Ni2TiAl (Fm-3m) was studied in DFT-r2SCAN, where its Drude plasma frequency equals 4.4 eV, its Fermi-surface rms of the electron group velocity equals 0.33 ×10⁶ m/s, its sum of the spin-up and spin-down DOS at the Fermi energy equals 0.81 per eV per atom, its electron-phonon coupling strength equals 0.62, its transport electron-phonon coupling constant equals 0.72 and its λtr-weighted median phonon energy equals 14 meV.
Y7Ge (Cmcm) was studied in DFT-r2SCAN, where its site magnetic moment (max.) equals 0.41 μB, its volume magnetization μ0M equals 0.00 T, its modulus of the electron spin polarization P(EF) equals 0.00 % and its magnetic energy difference ΔE = E_other − EFM (lowest-energy other order) equals -28 meV per magnetic atom.
Bi3GeVMoO12 (P1) was studied in DFT-HSE06, where its calculated energy band gap equals 3.16 eV.
the FeB2O4(001) surface (P-1) (O-terminated, with B beneath) was studied in r2SCAN+U, where its surface energy σ equals 0.63 J/m^2.
The Te–vacancy complex (Te_Sb–V_Ga) in GaSb was studied in DFT-HSE06 (remark: shallow levels aren't counted), where its highest stable charge state q_max equals 0 e and its q_min (most negative stable charge) equals -2 e.
Within r2SCAN+rVV10, La6PtSe3S2 (C2/m) is found to have a width of the energy range where the principal components of Re ε differ in sign of 0.00 eV and an interband ε2 averaged over 800–2500 nm of 23.
A neutral N vacancy in Mn8TaSi7N16 (I-4) was studied in DFT-r2SCAN, where its change in net spin moment caused by a single vacancy equals -3 μB.
Within r2SCAN+rVV10, AuNb2Te4 (C2/m) is found to have a Fermi-level DOS including spin-orbit effects of 0.58 per eV per atom.
Positive charge carriers (holes) in TeSe2 (R-3m) was studied in r2SCAN + spin-orbit coupling (remark: The undoped crystal's own electrons and holes change the coefficient by 10 μV/K or more up to 10¹⁹ per cm³ at 300 K, up to 10²⁰ at 600 K and up to 10²⁰ at 900 K, and the second set's often at heavier doping and lower temperature too. Those values, of which some even have their sign reversed, hang on the gap, and on giving electrons and holes the same relaxation time. r2SCAN usually makes a gap too narrow. HSE06 gives these bands a gap of 0.32 eV), where its maximum PF/τ at 300 K equals 17 ×10¹⁰ W/(m K² s), its maximum PF/τ at 600 K equals 35 ×10¹⁰ W/(m K² s) and its maximum PF/τ at 900 K equals 58 ×10¹⁰ W/(m K² s).
Within r2SCAN with HSE06 band edges, largely disordered Mg3Pt on an a-HfO2 substrate, with 2 interfacial O atoms per nm² (remark: a learned potential made the glass; doubtful) is found to have a hole barrier height of 4.524 eV.
Within PBEsol on HSE06 bands + spin-orbit coupling, BaPbTe2 (R-3m) is found to have an isotropic average of the electron mobility at T = 300 K of 151.5 cm²/(V s), an ab-plane electron mobility μe at T = 300 K of 191.6 cm²/(V s), a μe along c at 300 K of 71.24 cm²/(V s), a one-third of the trace of the hole mobility tensor at 300 K of 25.35 cm²/(V s), a hole drift mobility μp (⊥ c, T = 300 K) of 32.33 cm²/(V s) and an out-of-plane (c-axis) hole mobility at 300 K of 11.38 cm²/(V s).
Experiment gives unstrained InGaZnO4 (R-3m) a band gap of 3.5 eV (single crystal). Within DFT-HSE06, InGaZnO4 (R3m) ((10-10)-plane biaxial strain: +1.5%, cell clamped out of plane) is found to have a calculated energy band gap of 2.83 eV.
Within r2SCAN+U, CaLaNiFeO6 (Pc) is found to have a C11 of 277 GPa, a C12 of 117 GPa, a C13 of 128 GPa, a C22 of 251 GPa, a C23 of 100 GPa and a C33 of 273 GPa.
Within DFT-r2SCAN, Fe3Rh4In (P4/mmm) is found to have a Fe 3d contribution to N(EF) in states per eV per Fe atom of 0.98, a Rh 4d contribution to N(EF) in states per eV per Rh atom of 0.38, an In 5s contribution to N(EF) in states per eV per In atom of 0.027 and an In 5p contribution to N(EF) in states per eV per In atom of 0.19.
Within r2SCAN+U, Co2V2O5(SeO3)2 (P2_1/m) is found to have an O 2p orbital occupancy per atom of 4.8 and a VBM-referenced center of mass of the occupied O 2p partial DOS of -3.47 eV.
Within DFT-r2SCAN, CaMg9Zn3 (C2/m) is found to have a NN Mg–Zn separation of 2.78 Å, a shortest Zn–Zn bond length of 2.78 Å and a NN Ca–Mg separation of 3.47 Å.
Within DFT-r2SCAN, SiRu2O6 (P-31m) is found to have a mean atomic volume of 9.1 Å³ per atom.
Ca2ScNbO6 (Fm-3m) was studied in G0W0+BSE, where its binding energy of the lowest Q = 0 exciton equals 0.636 eV and its index of refraction n at a wavelength of 589 nm accounting for electron-hole attraction equals 2.156.
Na2PtH6 (Fm-3m) was studied in r2SCAN with HSE06 band edges, where its p-type doping limit above the VBM equals 2.65 eV and its depth of the n-type pinning level below EC equals -0.27 eV.
Within HSE06 + spin-orbit coupling, positive charge carriers (holes) in Ba2TaO3N (Cmcm) is found to have a Seebeck coefficient at 900 K and a carrier concentration of 1e+18 cm⁻³ of 626 μV/K, a Seebeck coefficient at 900 K and a carrier concentration of 1e+19 cm⁻³ of 427 μV/K, a Seebeck coefficient at 900 K and a carrier concentration of 1e+20 cm⁻³ of 230 μV/K and a Seebeck coefficient at 900 K and a carrier concentration of 1e+21 cm⁻³ of 61 μV/K.
La2MgPt2Zn3 (Cm) was studied in DFT-r2SCAN, where its Fermi-level density of states equals 0.42 per eV per atom.
Within DFT-r2SCAN, MgGa2SnN4 (I-42m) is found to have an rms displacement of Mg along c at 298 K of 0.072 Å, a u_rms of Mg perpendicular to c at 298 K of 0.069 Å, an rms displacement of Ga along c at 298 K of 0.063 Å, a u_rms of Ga perpendicular to c at 298 K of 0.063 Å, an rms displacement of Sn along c at 298 K of 0.059 Å and a u_rms of Sn perpendicular to c at 298 K of 0.061 Å.
Experimentally, MnFe2O4 (Fd-3m) has a saturation moment per atom of 0.714 μB (extrapolated to 0 K). jacobsite (MnFe2O4) was studied in revPBE, where its magnetic moment per atom equals 0.71 Bohr magnetons per atom.
Within r2SCAN+rVV10, Ba3Au2Bi4 (C2/m) is found to have a plasma frequency ωp of 2.27 eV, an rms band velocity at the Fermi level of 4.46 ×10⁵ m/s, a product of resistivity and mean free path of 45.5 ×10⁻¹⁶ Ω m², a ħω_p,min of 0.99 eV, a maximum plasma frequency of 3.02 eV and a ρλ along the most favorable axis of 27.3 ×10⁻¹⁶ Ω m².